Simulation summary

trigonal Hg9O2F14 (space group P-3) was studied in r²SCAN+rVV10, where its mean Hg Bader volume equals 18.5 Å³, its mean O Bader volume equals 12.1 Å³ and its mean F Bader volume equals 13.4 Å³.
Within r²SCAN+rVV10, Sr8AsP3Cl4 (space group R-3m) is found to have a mean Sr Bader volume of 20.4 Å³, a mean As Bader volume of 43.9 Å³, a mean P Bader volume of 41.9 Å³ and a mean Cl Bader volume of 35.9 Å³.
Within HSE06 hybrid DFT, Cd substituting for Zn (site 1 of 2) in Zn (space group R-3m) (16.7% Cd) is found to have an average DOS within approximately ±0.4 eV of the Fermi level of 0.221 states/eV per atom.
hexagonal Nb4VN5 (niobium vanadium nitride) (space group P63/mmc) (double counting: fixed, bands: r2scan, kelvin: 600) was studied in r²SCAN+DMFT at 600 K with a fixed double counting, where its magnetic-ion character at the poorer band edge in DMFT, set to 0 if gapless or if a wide band determines the gap equals 0.00 %.
trigonal YIr2O6 (yttrium iridium oxide) (space group P-31m) was studied in r2SCAN meta-GGA, where its n-type DOS effective mass equals 6.1 m_e, its conduction band effective density of states Nc at room temperature equals 3.7e+20 cm^-3, its energy separation to the next conduction band of the same spin equals 0.07 eV, its effective hole mass equals 5.1 m_e, its m*_DOS,h equals 11 m_e and its effective DOS Nv (T = 300 K) equals 9.8e+20 cm^-3.
orthorhombic Ba2CaF6 (barium calcium fluoride) (space group Immm) was studied in r2SCAN meta-GGA, where its mean Bader charge on barium atoms equals 1.71 e, its mean Bader charge on calcium atoms equals 1.72 e and its mean Bader charge on fluorine atoms equals -0.86 e.
Within HSE06+SOC, tetragonal Ti3Ni4Bi2Sb2 (titanium nickel bismuth antimonide) (space group I-42m) is found to have an undoped Seebeck coefficient at room temperature in the density-of-states scattering model of -136 μV/K, an undoped Seebeck coefficient at 600 K in the density-of-states scattering model of 7 μV/K and an undoped Seebeck coefficient at 900 K in the density-of-states scattering model of -1 μV/K.
Within DFT (PBEsol), hexagonal intermetallic Co3Mo (space group P63/mmc) (on the lattice of Co3Ni) is found to have a calculated energy gap of 0.0 eV.
Within HSE06+SOC, conduction electrons in orthorhombic Te2SO7 (space group Pmn21) is found to have a maximum PF/τ at room temperature of 14 ×10¹⁰ W/(m K² s), a maximum PF/τ at 600 K of 30 ×10¹⁰ W/(m K² s) and a maximum PF/τ at 900 K of 37 ×10¹⁰ W/(m K² s).
Within DFT (PBEsol), the (001) surface plane of monoclinic intermetallic Fe2Ir (space group C2/m) (17.5 Å film) is found to have a total magnetic moment per atom of 1.6 Bohr magnetons per atom.
tetragonal NaTl9Te6 (sodium thallium telluride) (space group I4/m) was studied in r2SCAN meta-GGA, where its ρ_calc equals 8.40 g/cc, its formation energy with respect to competing phases equals 16 meV per atom, its cohesion energy equals 2.49 eV per atom and its total density of states (TDOS) at EF equals 0.40 per eV per atom.
Co2PdNi (space group P3m1) was studied in DFT (PBEsol), where its formation energy per atom equals 0.1 eV per atom.
monoclinic NaPuGe2Br8 (space group P2/m) was studied in r²SCAN+rVV10, where its total magnetic moment per atom equals 0.4 Bohr magnetons per atom.
A neutral Al vacancy in Pt2CuAl2 (space group P4/mbm) (30-atom cell) was studied in DFT (PBEsol), where its average DOS within approximately ±0.4 eV of the Fermi level equals 0.261 states/eV per atom.
Within r2SCAN meta-GGA, Na2HgO2 (space group I4/mmm) is found to have a mean Na Bader volume of 8.4 Å³, a mean Hg Bader volume of 25.5 Å³ and a mean O Bader volume of 17.0 Å³.
monoclinic Tl3AlCr2Se6 (thallium aluminum chromium selenide) (space group C2/m) was studied in r2SCAN meta-GGA, where its Tl 6s orbital occupancy per atom equals 1.8, its Tl 6s-band center vs. EF (occupied states) equals -5.67 eV, its Tl 6p orbital occupancy per atom equals 1.0, its Al 3p orbital occupancy per atom equals 1.8, its Cr 3d orbital occupancy per atom equals 4.7 and its Cr 3d-band center vs. EF (occupied states) equals -2.68 eV.